DFT results

We ran DFT (r2SCAN) on LaIr2SnGe (P4/nmm) and found that its states at the Fermi level per eV per atom of its element (La 5d) is 0.79, its states at the Fermi level per eV per atom of its element (La 4f) is 0.093, its states at the Fermi level per eV per atom of its element (Ir 5d) is 0.49, its states at the Fermi level per eV per atom of its element (Sn 5s) is 0.064, its states at the Fermi level per eV per atom of its element (Sn 5p) is 0.29 and its states at the Fermi level per eV per atom of its element (Ge 4s) is 0.023.

We ran DFT (r2SCAN) on InClBr2 (#5) and found that its theoretical smallest direct gap is 3.520 eV.